First-principles data

Formula & Space group & Case & Theory & Theoretical band gap [eV] \\
\hline
AgBiPdSe3 & P212121 & - & HSE06 & 1.04 \\
Cs4B9S9 & P-1 & - & HSE06 & 4.12 \\
Ca2PdAlO6 & P21/c & - & HSE06 & 0.00 \\
V2WSe4S2 & P3m1 & - & HSE06 & 0.74 \\
strontium copper germanide SrCuGe$_3$ & I4mm & lattice fixed to that of SrPdGe$_3$ & HSE06 & 0.00 \\
barium copper selenide BaCu$_4$Se$_3$ & Cmcm & +3% equibiaxial strain in (100), other strain components zero & HSE06 & 0.78 \\
rubidium actinium hafnium sulfide Rb$_2$Ac$_2$HfS$_6$ & C2/m & - & HSE06 & 3.42 \\
K3WF8 & Cmc21 & - & HSE06 & 2.04 \\